Simulation summary

GaS on TeO2 was studied in r2SCAN+rVV10 with HSE06 band edges, where its band offset CBM(GaS) − CBM(TeO2) equals -0.576 eV.